| formula | space group | system | theory | remark | result | expt. |
|---|---|---|---|---|---|---|
| niobium vanadium nitride (NbVN2) | Imm2 | under uniaxial strain of +2.4% in the [001] direction | OFR2 | - | D(E) averaged from about 0.2 eV below to about 0.2 eV above E_F 0.130 states/eV per atom | - |
| ZrVW intermetallic | Imma | - | DFT-r2SCAN | - | density of states at the Fermi level with spin-orbit coupling 1.16 per eV per atom; binding energy per atom relative to free atoms (SOC included) 6.00 eV per atom | - |
| ZrAg4Zn5 intermetallic | P4/mmm | - | DFT-r2SCAN | - | unscreened Drude plasma frequency ħω_p 6.49 eV; minimum unscreened plasma energy over polarizations 5.49 eV; first (lowest) plasmon energy 12.22 eV; −Re(ε)/Im(ε) at a wavelength of 633 nm 1.5; solar absorptance α_s (opaque) 26 %; light transmittance τ_v of a 10 nm layer 40 % | - |
| Co2RhPt intermetallic | P4/mmm | - | DFT-r2SCAN | - | calculated energy gap 0.00 eV | - |
| barium tantalum tungsten oxide (Ba4Ta2WO12) | R3m | - | DFT-HSE06 | - | high-frequency dielectric constant ε_∞ 4.21; refractive index (RI) 2.05; birefringence 0.104; electronic zero-frequency reflectivity R(0) 0.119; electronic polarisability 33.5 Å³ per formula unit | - |
| rubidium potassium beryllium phosphide (Rb2K2BeP2) | R-3m | - | DFT (LDA) | - | electron effective mass m* 0.28 m_0 | - |
| potassium europium beryllium fluoride (K2EuBe2F8) | R-3m | - | r²SCAN shifted to the HSE06 gap | - | refractive index extrapolated to infinite wavelength 1.44; high-frequency dielectric constant ε_∞ 2.07; index of refraction at 589 nm 1.45; Δn(λ → ∞) 0.005; refractive-index anisotropy at 589 nm 0.004; Abbe no. 69 | - |
| MgCu2SiS4 | I-42m | +2.25% biaxial strain in (001), no Poisson relaxation | DFT-r2SCAN | - | lowest ω_opt(Γ) (< 0 if imaginary) 82.23 1/cm; ⟨ε_∞⟩ 6.006; directionally averaged long-wavelength refractive index 2.451 | - |
| Co3Ag2Sn intermetallic | C2/m | - | DFT-r2SCAN | - | lowest ω_opt(Γ) (< 0 if imaginary) 75.70 1/cm | - |
| silver thallium sulfide (AgTlS) | P4/nmm | - | DFT-HSE06 | doubtful: it includes the strain energy of another functional's geometry | E_f -0.23 eV per atom | AgTlS (phase not stated): formation enthalpy = -73.3 kJ/mol (298 K, EMF) |
| thallium bismuth telluride (TlBiTe2) | R-3m | V(Bi) center, at the chemical potential limit most favorable to the defect | r²SCAN+rVV10 with HSE06 band edges | further charges may be stable | defect formation energy ΔH_D,q (q = +1, E_F = E_V) 1.08 eV; defect formation energy ΔH_D,q (q = -3, E_F = E_V) 1.50 eV | - |
| sodium indium sulfide (NaIn3S5) | Pbam | - | DFT-r2SCAN | - | electric field gradient V_zz at Na -0.61 ×10²¹ V/m²; η_Q(Na) 0.56; size of the Na NMR quadrupolar coupling C_Q 1.54 MHz; highest NQR transition frequency for Na 0.810 MHz | - |
| Al0.61Ge0.34B0.05O1.67 glass | - | - | r²SCAN with HSE06's shift | a learned potential made the glass | calculated Tauc gap 4.780 eV; index of refraction at 633 nm 1.710 | - |
| Ge3Si4C3 | Cm | V(Si)[0] center (next to 2 C), 30-atom simulation cell | DFT-r2SCAN | doubtful: a label or description may not fit the structure that was computed | D(E) averaged from about 0.4 eV below to about 0.4 eV above E_F 0.156 states/eV per atom | - |
| calcium lead sulfide (CaPb2S3) | P-3m1 | keeping the CaSn2S3 lattice | DFT-PBEsol | - | incompressibility 73 GPa | - |
| Cs2UAs2S6 | C2/m | - | DFT-HSE06 | - | calculated smallest direct gap 1.99 eV; calculated band gap with SOC 1.61 eV; calculated smallest direct gap including spin–orbit coupling (SOC) 1.75 eV | - |
| La6RuRh intermetallic | R-3 | - | DFT-r2SCAN | - | E_f -0.32 eV per atom | - |
| HoZnAsO | P4/nmm | - | DFT-r2SCAN | - | energy separation between the two highest valence bands 0.00 eV | - |
| Co3Ag2Cu2 intermetallic | I4mm | - | PBEsol+DMFT | - | long-time d-shell moment in the paramagnet (maximum over sites) 1.610 μB; maximum instantaneous local moment of a d shell 1.841 μB | - |
| YAlO3 | Pnma | - | SCAN | - | elastic tensor component C33 395 GPa; elastic tensor component C44 150 GPa; elastic tensor component C66 172 GPa | - |
| K2YbMgBi2 intermetallic | P-4m2 | - | r²SCAN+rVV10 | - | formation energy relative to the convex hull 0.0 meV per atom; cohesive energy E_c 2.55 eV per atom; ρ 5.35 g/cm^3; formation energy with SOC -0.695 eV per atom | - |
| Fe2Ni intermetallic | Pnma | - | DFT-r2SCAN | - | plasma frequency 6.00 eV; square root of the mean-square Fermi velocity 5.02 ×10⁵ m/s; λ × ρ_0 10.0 ×10⁻¹⁶ Ω m²; lowest free-carrier plasma energy 5.95 eV; highest plasma frequency ω_p in any direction 6.09 eV; ρλ along the most favorable axis 8.95 ×10⁻¹⁶ Ω m² | - |
| potassium lead antimonide (KPbSb) | P4/nmm | - | DFT-PBEsol | - | lowest ω_opt(Γ) (< 0 if imaginary) 38.23 1/cm | - |
| PdPtSn intermetallic | P6_3/mmc | - | DFT-r2SCAN | - | resistivity × MFP, worst axis 12.3 ×10⁻¹⁶ Ω m² | - |